At the PBEsol level, yttrium orthoniobate (No. 115) shows a volume of the conventional unit cell (Z = 1) of 67.61 Å³ and a volume per atom of 11.27 Å³.